Simulation summary

At the DFT-r2SCAN level, IrNi₂Sc₄Zn (space group R3̄m) shows a conventional cell volume (hexagonal axes) of 399.7 Å³ and a number of atoms in the cell of 24. According to DFT-HSE06, AgHg₂LuS₂Se₂ (space group Cm) has a conventional cell volume of 445.4 Å³, a number of atoms in the cell of 16 and a volume per atom of 27.84 Å³. At the DFT-r2SCAN level, HfO₈SiZr₂ (space group I4̄) shows a conventional cell volume (Z = 2) of 255.8 Å³. At the r2SCAN+rVV10 level, stannite-type Cu₂SiTe₄Zn shows a conventional cell volume (16 atoms) of 419.5 Å³. According to DFT-HSE06, Ba₃F₃N (space group Pm3̄m) has a conventional cell volume of 168.1 Å³, a number of atoms in the cell of 7 and a volume per atom of 24.01 Å³. At the PET-OMat-S (machine-learned potential) level, SeZr (space group P4/nmm) shows a conventional cell volume of 83.83 Å³ and a number of formula units Z of 2. According to DFT-HSE06, AuNb₈ (space group I4/mmm) has a conventional cell volume of 319.5 Å³ and a number of formula units Z of 2. At the DFT-PBEsol level, AuCu₂Ga (space group Fm3̄m) shows a conventional cell volume (Z = 4) of 219.3 Å³ and a volume per atom of 13.70 Å³. At the DFT-r2SCAN level, Ca₃HfO₅ (space group P1̄) shows a conventional cell volume (Z = 4) of 479.5 Å³. According to HSE06+D3(BJ), AlGaSe₄ (space group P1) has a conventional cell volume of 145.5 Å³, a number of formula units Z of 1 and a volume per atom of 24.25 Å³. According to DFT-PBEsol, CoNiSi₄ (space group P4/mmm) has a conventional cell volume of 75.84 Å³ and a number of atoms in the cell of 6. At the PET-OMat-S (machine-learned potential) level, TaTi3Si4 (space group Pmmm) shows a conventional cell volume of 120.3 Å³ and a number of atoms in the cell of 8. At the DFT-PBE level, AuGaSe₂ (space group P3m1) shows a conventional cell volume (4 atoms) of 107.3 Å³. At the r2SCAN+rVV10 level, CrCsS₂ (space group Immm) shows a conventional cell volume of 466.4 Å³, a number of atoms in the cell of 16 and a volume per atom of 29.15 Å³. At the SCAN level, CsTe₃TmZn (space group Cmcm) shows a conventional cell volume (24 atoms) of 858.2 Å³. According to DFT-PBEsol, Ni6CoSi7 (space group P4/mmm) has a conventional cell volume (Z = 1) of 152.8 Å³. According to r2SCAN+rVV10, Ag₂BaSiTe₄ (space group I222) has a conventional cell volume (Z = 2) of 503.5 Å³. According to PET-OMat-S (machine-learned potential), Ag₆BaSr₂ (space group P6/mmm) has a conventional cell volume of 256.9 Å³ and a number of atoms in the cell of 9. At the DFT-r2SCAN level, Ca₂GaGe (space group Amm2) shows a conventional cell volume of 202.8 Å³ and a number of atoms in the cell of 8. According to revTPSS, NbN (space group Fm-3m) has a conventional cell volume (8 atoms) of 87.72 Å³. At the rev-vdW-DF2 level, ζ′-Ag₂Ga shows a conventional cell volume (Z = 3) of 154.1 Å³. At the PET-MAD-S 1.6 (machine-learned potential) level, Be₃Bi₂PTl (space group P6̄m2) shows a conventional cell volume of 154.3 Å³, a number of formula units Z of 1 and a volume per atom of 22.04 Å³. At the MACE-MPA-0 (machine-learned potential) level, InGa4AlSb6 (space group P3m1) shows a conventional cell volume of 369.5 Å³ and a number of atoms in the cell of 12. According to DFT-HSE06, Mn4PtPd2Ni3 (space group P4mm) (remark: doubtful: it relaxed to a cell whose proportions differ from the given one's by over 8%) has a conventional cell volume of 140.9 Å³ and a number of formula units Z of 1. At the DFT-r2SCAN level, Ca₂NiPd₃Sn₄ (space group P4̄m2) shows a conventional cell volume (10 atoms) of 217.6 Å³. According to DFT-PBEsol, Ag₄GaInLi₂ (space group P4/mmm) has a conventional cell volume (8 atoms) of 129.8 Å³ and a volume per atom of 16.23 Å³. According to MS-PBEl, CaRu₂Sb₂ (space group I4/mmm) has a conventional cell volume (Z = 2) of 217.5 Å³. At the DFT-r2SCAN level, O₆SnTc₂ (space group C2/m) shows a conventional cell volume (Z = 2) of 198.2 Å³. According to PET-OMAD-S (machine-learned potential), Ag₂Sc₂SeTe₃ (space group Pc) has a conventional cell volume of 495.5 Å³, a number of formula units Z of 2 and a volume per atom of 30.97 Å³. According to DFT-r2SCAN, AlGa₂N₃ (space group Imm2) has a conventional cell volume (12 atoms) of 132.6 Å³. According to DFT-PBEsol, As₂Ga₅N₃ (space group R3m) has a conventional cell volume (hexagonal axes, 30 atoms) of 462.5 Å³. At the PW91 level, Sc2PdPtSb2 (space group P-4m2) shows a conventional cell volume of 130.6 Å³, a number of atoms in the cell of 6 and a volume per atom of 21.77 Å³.